Calculated properties

crystal; space group; case; method; remark; result
Au₈AgIn₂; Immm; neutral Ag self-interstitial, relative to the pure elements, supercell of 33 atoms; WC; doubtful: it includes the strain energy of another functional's geometry; formation energy -0.4 eV
TaPt3; Pm-3m; +1% biaxial strain in the (110) plane; EAM (force field); -; "energy relative to the unstrained cell 1.806 meV/atom; mean in-plane stress, positive in tension 1.804 GPa"
Ti₄GaGe; P4/mmm; at the lattice parameters of V₄GaGe; PBEsol; -; resistivity times mean free path, ρλ (along c) 12.31 10⁻¹⁶ Ω m²
Li₂SrCl₄; I-42d; -; r2SCAN; -; calculated band gap 6.2 eV
YZn3Ga; I4mm; -; r2SCAN; -; "unscreened plasma energy of free electrons 6.13 eV; least unscreened plasma energy over polarisations 5.82 eV; lowest plasmon 13.40 eV; plasmonic quality −ε1/ε2 at 633 nm 0.01; sunlight absorbed by an opaque piece 39 %; daylight through a 10 nm film 29 %"
InSbTe₃; R3m; -; r2SCAN+rVV10; -; states at Fermi level with spin-orbit coupling 0.01 per eV per atom
Tl₂PdI₂Br₂; Pmm2; -; r2SCAN+rVV10; -; "field gradient Vzz (I) 52.8 ×10²¹ V/m²; field gradient's asymmetry (I) 0.00; quadrupole coupling size (I) 878 MHz; highest NQR line (I) 264 MHz; field gradient Vzz (Br) 28.3 ×10²¹ V/m²; field gradient's asymmetry (Br) 0.13"
hexagonal K₃As (0001)/cubic GaAs (110) heterojunction; -; -; r2SCAN+rVV10 with HSE06 band edges; -; "valence offset (film less substrate) 0.911 eV; conduction offset (film less substrate) 0.334 eV"
Sr₃(BO₃)As; P6₃/mmc; at T = 600 K; r2SCAN; -; "lattice thermal conductivity within one 100 nm grain (a) 1.4 W/(m K); lattice thermal conductivity within one 100 nm grain (b) 1.4 W/(m K); lattice thermal conductivity within one 100 nm grain (c) 1.1 W/(m K)"
BaMgGa₂; P2₁/m; -; r2SCAN; -; "field gradient Vzz (Ba) -5.44 ×10²¹ V/m²; field gradient's asymmetry (Ba) 0.33; quadrupole coupling size (Ba) 31.0 MHz; highest NQR line (Ba) 15.8 MHz; field gradient Vzz (Mg) 1.66 ×10²¹ V/m²; field gradient's asymmetry (Mg) 0.67"
strontium dioxide (SrO₂); P-6m2; -; HSE06; -; calculated band gap 3.7 eV
SrEuGeSe₄; Ama2; -; r2SCAN+rVV10; -; "electron density of states mass 0.52 m_e; effective density of conduction states at 300 K 9.3e+18 per cm³; distance to the next conduction band of its spin 0.57 eV; hole density of states mass 39 m_e; effective density of valence states at 300 K 6.2e+21 per cm³; distance to the next valence band of its spin 0.00 eV"